(01-12) Bi2(SO4)3 surface (R-3, No. 148), outermost layer O, subsurface O, O, O and 2 S, from the bulk band edges
functional: r2SCAN
surface ionisation energy: 7.95 eV

InGa2N2As (Imm2, No. 44), +1.5% biaxial strain in the (001) plane
functional: MS-PBEl
volume: 16.4 A^3/atom

CH10Cl3MnNO2 (P21/c, No. 14)
functional: r2SCAN+U+rVV10
Mn quadrupolar coupling magnitude: 9.86 MHz
highest NQR transition frequency for Mn: 2.82 MHz
EFG tensor eigenvalue Vzz for C: 4.13 ×10²¹ V/m²
EFG asymmetry (C): 0.09

Ba2HfS4 (I4/mmm, No. 139), -2.25% biaxial strain in the (001) plane
functional: r2SCAN
remark: doubtful
static k value: 26.8

Sr2AlO3F (P4/nmm, No. 129)
functional: r2SCAN
vibrational Helmholtz free energy at 50 K: 59 meV/atom
vibrational Helmholtz free energy at 100 K: 58 meV/atom
vibrational Helmholtz free energy at 200 K: 48 meV/atom
vibrational Helmholtz free energy at 298 K: 30 meV/atom
vibrational Helmholtz free energy at 600 K: -63 meV/atom
vibrational Helmholtz free energy at 1000 K: -242 meV/atom

Tb2NiAs2 (P63/mmc)
functional: HSE06
remark: 4f levels left out
computed band gap: 0.00 eV

Hf3C2N (P-3m1, No. 164)
functional: r2SCAN
formation energy from the elements: -1.42 eV atom⁻¹

MgAg5Al2 (Fmm2), (111) surface
functional: r2SCAN
surface formation energy: 0.95 J/m2

Zr2ZnB2 (Cmmm, No. 65)
functional: r2SCAN
Fermi-level density of states: 0.21 per eV per atom

Hf2IrZn (P21/m, No. 11)
functional: r2SCAN
Fermi-level density of states: 0.43 per eV per atom

Zr2Sn (P4/nmm)
functional: r2SCAN
⟨q_Bader⟩(Zr): 0.92 e
⟨q_Bader⟩(Sn): -1.84 e

ordered BaMg1.5Zn0.5 (R-3m, No. 166)
functional: r2SCAN
energy width ΔE of the hyperbolic window: 0.00 eV
average imaginary part of the interband relative permittivity (800–2500 nm): 41